Task: estimate the DFT (r2SCAN) result for the Rh-Au-Zn compound RhAu2Zn (P4/mmm, No. 123).
Answer: 4d-projected electron count per Rh site in the occupied bands 8.6, normalized first moment of the occupied Rh 4d projected density of states about EF -1.65 eV, 5d-projected electron count per Au site in the occupied bands 9.7, normalized first moment of the occupied Au 5d projected density of states about EF -4.49 eV, 3d-projected electron count per Zn site in the occupied bands 10 and normalized first moment of the occupied Zn 3d projected density of states about EF -7.13 eV

Q: What does hybrid DFT (HSE06) give for a La-on-Ca substitution (LaCa) in calcium bismuth gallium oxide Ca2BiGaO6 (P21/c, No. 14) (remark: further charges may be stable)?
A: The transition level ε(0/+) measured from the VBM is 2.72 eV and the transition level ε(0/+) measured down from the CBM is 0.02 eV.

Task: estimate the optB88-vdW result for the iridium nitride IrN2 (Pnnm, No. 58).
Answer: calculated bandgap 0.0 eV

Q: What does r2SCAN with spin–orbit coupling give for n-type carriers in CaN4P2 (Cc, No. 9)?
A: The thermoelectric power at 600 K and a carrier density of 1e+18 cm⁻³ is -682 uV/K, the thermoelectric power at 600 K and a carrier density of 1e+19 cm⁻³ is -485 uV/K, the thermoelectric power at 600 K and a carrier density of 1e+20 cm⁻³ is -298 uV/K and the thermoelectric power at 600 K and a carrier density of 1e+21 cm⁻³ is -149 uV/K.

Q: What does r2SCAN+U give for MnO8P2Sr (P-3, No. 147) (T = 600 K)?
A: The lattice thermal conductivity is 1.7 W m⁻¹ K⁻¹, the lattice thermal conductivity without isotope scattering is 1.7 W m⁻¹ K⁻¹, the lattice thermal conductivity κL for 100 nm grains is 1.7 W m⁻¹ K⁻¹, the phonon thermal diffusivity Dph is 0.57 mm²/s, the CV/V is 3.04 MJ/(m³ K) and the heat-capacity-weighted anharmonic linewidth (% of frequency) is 7.4.

Q: What does r2SCAN with HSE06 band edges give for VZr in contact with amorphous HfO2 (remark: a learned potential made the glass; doubtful)?
A: The hole injection barrier is 4.372 eV.

Q: What does DFT (PBEsol) give for AlCTa2 MAX phase?
A: The aggregate shear modulus is 131 GPa, the E_iso is 323 GPa, the aggregate Poisson's ratio is 0.237, the elastic stiffness c11 is 360 GPa, the elastic stiffness c12 is 122 GPa and the elastic stiffness c13 is 135 GPa.
When it is measured, the shear modulus is 121 GPa (211 MAX phase), the Young's modulus is 292 GPa (211 MAX phase) and the Poisson's ratio is 0.2 (211 MAX phase).

Task: estimate the r2SCAN+U result for Ca2Co(BO3)2 (C2/m).
Answer: 3d-projected electron count per Co site in the occupied bands 7.2, mean energy of the filled cobalt 3d states measured from the valence band edge -2.28 eV, 2p-projected electron count per B site in the occupied bands 1.1, mean energy of the filled boron 2p states measured from the valence band edge -4.97 eV, 2p-projected electron count per O site in the occupied bands 5.1 and mean energy of the filled oxygen 2p states measured from the valence band edge -3.21 eV

Q: What does DFT (r2SCAN) give for B3CZr4 (P2/m, No. 10)?
A: The density of states within about 0.2 eV of the Fermi energy is 0.396 states/eV per atom.

Task: estimate the r2SCAN+SOC result for a neutral missing Zn atom (VZn) (13-fold site) in Au-Cu-Zn compound Au2CuZn4 (R-3m, No. 166) (28-atom supercell, referenced to the pure elements).
Answer: energy of formation 0.9 eV

Task: estimate the r2SCAN with spin–orbit coupling result for hole transport in magnesium mercury telluride MgHgTe2 (R3m, No. 160) (remark: The undoped crystal's own electrons and holes change the coefficient by 10 μV/K or more up to 10¹⁸ per cm³ at 600 K and up to 10¹⁹ at 900 K, and the second set's often at heavier doping and lower temperature too. Those values, of which some even have their sign reversed, hang on the gap, and on giving electrons and holes the same relaxation time. r2SCAN usually makes a gap too narrow. HSE06 gives these bands a gap of 0.74 eV).
Answer: thermoelectric power at room temperature and a carrier density of 1e+18 cm⁻³ 384 uV/K, thermoelectric power at room temperature and a carrier density of 1e+19 cm⁻³ 209 uV/K, thermoelectric power at room temperature and a carrier density of 1e+20 cm⁻³ 104 uV/K and thermoelectric power at room temperature and a carrier density of 1e+21 cm⁻³ 27 uV/K

Task: estimate the DFT (r2SCAN) result for the Mg-Ag-In compound Mg2AgIn (I4/mmm, No. 139).
Answer: Ag 4d PDOS at EF (states/eV/Ag atom) 0.039, In 5s PDOS at EF (states/eV/In atom) 0.10 and In 5p PDOS at EF (states/eV/In atom) 0.52

Task: estimate the hybrid DFT (HSE06) result for a vacancy of Zn next to interstitial H in zinc-blende ZnSe (F-43m).
Answer: metastable transition level ε(−/0) measured from the VBM 0.27 eV and metastable transition level ε(−/0) measured down from the CBM 2.15 eV

Task: estimate the hybrid DFT (HSE06) result for FeMn3O16P4 (Pm, No. 6).
Answer: calculated Eg (direct) 2.78 eV

Q: What does DFT (r2SCAN) give for the Zr-Ag-Zn compound Zr2AgZn2 (P4/mbm, No. 127)?
A: The Zr 4d PDOS at EF (states/eV/Zr atom) is 1.22, the Ag 4d PDOS at EF (states/eV/Ag atom) is 0.080 and the Zn 3d PDOS at EF (states/eV/Zn atom) is 0.021.

Task: estimate the r2SCAN+rVV10 result for I-42d CuGaS2(110) on C2/m AlNbO4(110).
Answer: work of separation 0.85 J/m², shortest interfacial contact distance 1.90 Å and interface dipole barrier 0.55 eV

Task: estimate the DFT (r2SCAN) result for BaClN3 (P21/m, No. 11).
Answer: conduction-band density of states effective mass 1.13 m₀, m*_DOS,h 12.37 m₀, minimum interband spacing to the next-higher band over near-edge electron states 0.40 eV, smallest principal value of the conduction-band effective mass tensor 0.66 m₀, largest principal value of the conduction-band effective mass tensor 2.13 m₀ and energy separation between the CBM and the opposite-spin conduction band edge 0.00 eV

Q: What does DFT (r2SCAN) give for orthorhombic NdNiO3 (remark: 4f moments left out)?
A: The net spin moment is 0.2 μ_B/atom.

Task: estimate the DFT (r2SCAN) result for the La-Sc-Ag compound La6ScAg5 (Cmmm, No. 65).
Answer: bare conduction-electron plasma energy Ep 2.45 eV, smallest eigenvalue of the unscreened plasma frequency tensor 2.37 eV, lowest plasmon energy ħω_pl 10.78 eV, −ε′/ε″ (633 nm) 0.37, solar-weighted absorptance of an optically thick sample 39 % and daylight transmission at 10 nm thickness 33 %

Q: What does r2SCAN+U give for Ca4Ni3CoSi8O24 (P2)?
A: The formation energy is -2.9 eV atom⁻¹.

Q: What does r2SCAN+rVV10 give for MgHgSeS (R3m)?
A: The density ρ is 5.44 g cm⁻³, the ΔE vs. competing phases is 99 meV/atom and the crystal binding energy relative to isolated atoms is 2.96 eV atom⁻¹.

Task: estimate the r2SCAN+rVV10 result for AsS2 (C2, No. 5).
Answer: energy cost of exfoliation per unit area (ΔE_exf) 17.0 meV/Å², exfoliation energy per atom 84 meV/atom, monolayer ionization energy 5.90 eV and monolayer electron affinity χ 3.41 eV

Q: What does DFT (r2SCAN) give for the Sc-Ga-Sn compound Sc5Ga2Sn (I4/mcm, No. 140)?
A: The net spin magnetisation including spin-orbit coupling is 0.78 μB per formula unit.

Q: What does DFT (PBEsol) give for the Np-Pt compound NpPt2 (Fd-3m, No. 227)?
A: The density ρ is 19.22 g cm⁻³, the ⟨dNN⟩ is 2.830 Å, the length of lattice vector a is 7.568 Å and the mean distance d_avg of the 6 nearest atoms from the Pt site is 2.676 Å.